DFT results

Task: estimate the r2SCAN+rVV10 result for orthorhombic Na3AuTe2 (Ibam).
Answer: cell volume (Z = 4) 736.3 Å³

Q: What does HSE06 give for tetragonal AlHfPd2 (P4/mmm)?
A: The conventional cell volume (Z = 1) is 64.52 Å³.

Task: estimate the optB88-vdW result for tetragonal TaRu5Si4 (P4/mmm).
Answer: cell volume V 134.3 Å³ and number of atoms in the cell 10

Q: What does PET-OMat-S (machine-learned potential) give for tetragonal In3P2Sb (I-4m2)?
A: The conventional cell volume (Z = 2) is 355.2 Å³.

Task: estimate the PBEsol result for monoclinic InGaBAlP4 (Pm).
Answer: unit cell volume 302.5 Å³ and number of formula units Z 2

Q: What does MACE-MPA-0 (machine-learned potential) give for ZrP2 (Pnma)?
A: The cell volume (Z = 4) is 194.7 Å³ and the volume per atom is 16.23 Å³.

Q: What does PBEsol give for A15 Zr3Hg?
A: The volume of the unit cell is 168.0 Å³ and the number of atoms in the cell is 8.

Q: What does r²SCAN give for BiCu3Se3 (R-3)?
A: The unit cell volume (hexagonal axes) is 882.8 Å³ and the number of formula units Z is 6.